We ran DFT-PBEsol on TiRuAl2 in F-43m and found that its minimum optical phonon frequency ω_min at the Γ point (imaginary modes negative) is 189.1 cm^-1, its direction-averaged lattice contribution to the thermal conductivity at 300 K is 13.27 W m⁻¹ K⁻¹ and its Tr(κL)/3 at 300 K with zero isotopic mass variance is 13.61 W m⁻¹ K⁻¹. When Ba2Ag4InGe3 in P-4m2 (on the lattice of Ba2Ag4InSn3) is calculated with DFT-r2SCAN, the DOS within ~0.2 eV of EF is 0.517 states/eV per atom, the G_Hill is 17.68 GPa, the VRH-averaged elastic modulus E is 44.83 GPa, the elastic constant C11 is 61.39 GPa, the elastic constant C12 is 10.02 GPa and the elastic constant C13 is 24.05 GPa. We ran MACE-MPA-0 (machine-learned potential) on TaVTi4Ga2 in I4/mmm, #139 (remark: doubtful: it relaxed to a cell whose proportions differ from the given one's by over 8%) and found that its elastic constant C44 is 88.60 GPa, its ν (Hill average) is 0.308, its isotropic aggregate VP is 5.269 km s⁻¹, its polycrystalline shear wave velocity is 2.774 km s⁻¹ and its elastic Debye temperature θD is 367.5 K. When LaBO3 in Pnma, #62 is calculated with DFT-r2SCAN, the O 2p orbital occupancy per atom is 4.8 and the VBM-referenced center of mass of the occupied O 2p partial DOS is -2.24 eV. We ran PET-MAD-S 1.6 (machine-learned potential) on ZrV3 in Fm-3m, #225 (in the unit cell of TiV3) and found that its minimum optical phonon frequency ω_min at the Γ point (imaginary modes negative) is 179.7 cm^-1. When Y2RhPt3Ge4 in P-4m2, #115 is calculated with DFT-r2SCAN, the stiffness coefficient c11 is 189 GPa, the stiffness coefficient c12 is 114 GPa, the stiffness coefficient c13 is 140 GPa, the stiffness coefficient c33 is 192 GPa, the stiffness coefficient c44 is 51.3 GPa and the stiffness coefficient c66 is 61.3 GPa. When o-TbMnO3 is calculated with DFT-r2SCAN, the mass per unit volume is 7.67 g/cm³ and the energy relative to competing phases is -39 meV per atom. When Ca4In3Ge in P4/mmm, #123 is calculated with DFT-r2SCAN, the stiffness coefficient c11 is 50.9 GPa, the stiffness coefficient c12 is 33.1 GPa, the stiffness coefficient c13 is 36.1 GPa, the stiffness coefficient c33 is 46.3 GPa, the stiffness coefficient c44 is 37.7 GPa and the stiffness coefficient c66 is 37.8 GPa. We ran DFT-r2SCAN on a Va_O[0] center in KSbO3-type Bi3Ru3O11 (8e (0.15, 0.15, 0.15), O-rich environment) and found that its formation energy without structural relaxation is 3.64 eV. We ran r2SCAN+rVV10 and r2SCAN on Mg2HgZn2Se5 in I-4m2, #119 and found that its frequency of the most intense Raman mode is 89 cm^-1, its strongest Raman peak area as % of total spectral area is 47, its scattering efficiency of the most intense Raman band is 250 ×10⁻⁹ per cm per sr, its total Raman scattering efficiency is 540 ×10⁻⁹ per cm per sr and its directionally averaged high-frequency permittivity is 6.04. When melilite-type Nd2Be2GeO7 is calculated with DFT-r2SCAN, the mass per unit volume is 5.78 g/cm³ and the energy relative to competing phases is -35 meV per atom. When YAs3S6 in P21/m, #11 is calculated with r2SCAN+rVV10, the me*[010] is 0.18 m_e, the electron effective mass me* at 17° from the (001) normal is 1.4 m_e and the electron effective mass in a direction tilted 17 degrees from the a axis is 5.8 m_e. We ran DFT-r2SCAN on LiSrN in P42/mmc, #131 and found that its highest polar LO phonon frequency is 647 cm^-1. When BaHg3Ti4O12 in Im-3, #204 is calculated with r2SCANh, the E_f is -2.43 eV atom⁻¹. We ran DFT-r2SCAN on Yb2PdGe6 in Cmce and found that its E_f is -0.53 eV atom⁻¹. We ran r2SCAN+U+rVV10 on (H3O)Fe(H5O2)F5·2H2O in Pc, #7 and found that its E above hull is 0.0 meV per atom and its mass per unit volume is 2.07 g/cm³. When CsCdTiCl6 in C2, #5 is calculated with r2SCAN+U+rVV10 shifted to the HSE06 gap, the long-wavelength index of refraction is 1.70, the high-frequency dielectric constant is 2.89, the real part of the complex refractive index at 589 nm is 1.73, the Δn(λ → ∞) is 0.020, the birefringence at a wavelength of 589 nm is 0.025 and the Abbe number is 27. We ran DFT-r2SCAN on Ag4ZnIn7 in P-3m1, #164 and found that its Ag 4d orbital occupancy per atom is 9.8, its centre of gravity of the occupied Ag 4d states with respect to the Fermi energy is -5.14 eV, its Zn 3d orbital occupancy per atom is 10, its centre of gravity of the occupied Zn 3d states with respect to the Fermi energy is -7.57 eV, its In 5s orbital occupancy per atom is 1.3 and its centre of gravity of the occupied In 5s states with respect to the Fermi energy is -5.16 eV. Measurements on Tl2CO3 (C2/m) find a density of 7.11 g/cm³ (monoclinic, 298 K) and a formation enthalpy of -700 kJ/mol (298 K). We ran r2SCAN+rVV10 on Tl2CO3 in C2/m, #12 and found that its E above hull is 0.0 meV per atom, its cohesive energy is 4.74 eV atom⁻¹, its mass per unit volume is 7.60 g/cm³ and its formation energy with SOC is -1.188 eV atom⁻¹. We ran DFT-HSE06 on Zn3HgS3Te in Amm2, #38 and found that its calculated energy gap is 1.12 eV. We ran DFT-r2SCAN on Y2W2O9 in Pbcn, #60 and found that its mean Y Bader volume is 12.7 Å^3, its mean W Bader volume is 9.3 Å^3 and its mean O Bader volume is 13.9 Å^3. When Bi4VTe7 in P-3m1, #164 is calculated with r2SCAN+rVV10, the absolute local spin moment on V including SOC is 2.67 Bohr magnetons and the total spin mag. moment incl. SO coupling is 2.90 μB per formula unit. When InGa5P3Sb3 in P3m1 is calculated with r2SCAN+D3(BJ), the cell volume per atom is 25.0 Å^3/atom. When the (010) surface of In3AsS3 in Cm (10.1 Å film) is calculated with DFT-PBEsol, the calculated energy gap is 1.10 eV.